r²SCAN+rVV10 run on Bi3Hf4Te (#59) finished: distance to the convex hull = 0.0 meV/atom, E_coh = 5.03 eV atom⁻¹, total DOS at the Fermi energy = 0.41 per eV per atom, Sommerfeld constant without mass enhancement = 7.76 mJ/(mol K²), ρ = 11.85 g cm⁻³, formation energy with SOC = -0.424 eV atom⁻¹
DFT (r2SCAN) run on AuAg5Y6 (#65) finished: distance to the convex hull = 1 meV/atom, E_coh = 3.97 eV atom⁻¹, total DOS at the Fermi energy = 0.59 per eV per atom, Sommerfeld constant without mass enhancement = 16.8 mJ/(mol K²), ρ = 7.43 g cm⁻³, formation energy with SOC = -0.436 eV atom⁻¹